DFT results

Calculations on Zn2V3O8 (P63mc, #186) with r2SCAN+U yield a Curie temperature of 62 K, a mean field temperature of 128 K, a Curie Weiss temperature of 128 K, a magnon bandwidth of 98 meV, a spin wave stiffness of 73 meV Å² and an exchange stiffness of 0.64 pJ/m.

With r2SCAN+U+rVV10, we obtain for Rb3K3CrI8 (C2/m, #12) a Curie temperature of 1.5 K, a mean field temperature of 2.0 K, a Curie Weiss temperature of 2.0 K and a magnon bandwidth of 0.51 meV.

With r2SCAN+U, we obtain for AgCrF6 (P-1, #2) a Curie temperature of 146 K, a mean field temperature of 241 K, a Curie Weiss temperature of -202 K, a magnon bandwidth of 123 meV, a spin wave stiffness of 389 meV Å² and an exchange stiffness of 1.5 pJ/m.

Calculations on In3CrO6 (R-3) with r2SCAN+U yield a Curie temperature of 5.6 K, a mean field temperature of 7.2 K, a Curie Weiss temperature of -4.9 K and a magnon bandwidth of 1.6 meV.